{"compound": "CoNi4AlSi4", "space_group": "Cmmm", "method": "PBEsol", "conventional cell volume [Å³]": 219.5, "number of formula units Z": 2, "volume per atom [Å³]": 10.98}
{"compound": "Li3FeF6", "space_group": "R-3, #148", "method": "r2SCAN+rVV10", "conventional cell volume (hexagonal axes, 60 atoms) [Å³]": 610.8}
{"compound": "HfTiMoPd", "space_group": "P4mm, #99", "method": "vdW-DF3-opt2", "conventional cell volume (Z = 1) [Å³]": 66.57, "volume per atom [Å³]": 16.64}
{"compound": "BaLu2O2", "space_group": "I4/mmm, #139", "method": "PBEsol", "conventional cell volume (10 atoms) [Å³]": 262.2}
{"compound": "AgAuIn2O4", "space_group": "P2/m, #10", "method": "HSE06", "conventional cell volume (8 atoms) [Å³]": 118.3}
{"compound": "LaBi2TiO6", "space_group": "P3m1, #156", "method": "MACE-MPA-0 (machine-learned potential)", "conventional cell volume (Z = 1) [Å³]": 148.0}
{"compound": "TiNi2As2", "space_group": "P-3m1, #164", "method": "PBEsol", "conventional cell volume [Å³]": 73.18, "number of formula units Z": 1, "volume per atom [Å³]": 14.64}
{"compound": "ordered CaS0.5Se0.5", "space_group": "P-6m2, #187", "method": "PET-OMAD-S (machine-learned potential)", "conventional cell volume [Å³]": 116.7, "number of atoms in the cell": 4}